First-principles data

| Crystal | Symmetry | Functional | Remark | Result |
|---|---|---|---|---|
| hexagonal Mn3BiSb2 | No. 194 | r2SCAN | - | unit cell volume 270.4 Å³; number of formula units Z 2 |
| Co2Sn3Pb | Fmm2 | r²SCAN+SOC | - | unit cell volume (24 atoms) 447.3 Å³ |
| orthorhombic Cr4Cu2CN | No. 25 | PET-OMat-S (machine-learned potential) | - | unit cell volume 86.45 Å³; number of atoms in the cell 8 |
| monoclinic ordered Sr0.5Ca0.5O2 | No. 5 | r²SCAN+rVV10 | - | unit cell volume 163.8 Å³; number of atoms in the cell 12 |
| tetragonal SrPd2Zn2 | No. 139 | r²SCAN+rVV10 | - | unit cell volume (20 atoms) 387.6 Å³ |
| cubic Cr | No. 229 | LDA | - | unit cell volume (2 atoms) 21.72 Å³; volume per atom 10.86 Å³ |
| hexagonal MoAsBr | No. 187 | PBE+D3(BJ) | - | unit cell volume 115.3 Å³; number of atoms in the cell 6; volume per atom 19.21 Å³ |
| Ca26HgO27 | Fm-3m | r²SCAN0 | - | unit cell volume 2948 Å³; number of atoms in the cell 216; volume per atom 13.65 Å³ |
| tetragonal MnSb2O6 | No. 136 | r2SCAN | - | unit cell volume 210.4 Å³; number of atoms in the cell 18; volume per atom 11.69 Å³ |
| tetragonal HfRh2Fe | No. 123 | r2SCAN | not the ground state | unit cell volume 60.37 Å³; number of formula units Z 1; volume per atom 15.09 Å³ |
| rhombohedral ScGa(BO3)2 | No. 148 | PBE | - | unit cell volume (hexagonal axes, Z = 3) 287.1 Å³ |
| monoclinic Ru8Si9Ge3 | No. 5 | PBEsol | - | unit cell volume 563.0 Å³; number of formula units Z 2; volume per atom 14.07 Å³ |
| ZrSeTe | P-6m2 | rev-vdW-DF2 | - | unit cell volume (6 atoms) 166.1 Å³ |
| hexagonal Hg3S2Te | No. 186 | PET-OMAD-S (machine-learned potential) | - | unit cell volume 338.5 Å³; number of formula units Z 2; volume per atom 28.20 Å³ |
| Ca2Fe2O7 | Fd-3m | r2SCAN | - | unit cell volume 953.9 Å³; number of atoms in the cell 88 |
| orthorhombic CdGa2SiN4 | No. 31 | HSEsol | - | unit cell volume 181.6 Å³; number of atoms in the cell 16 |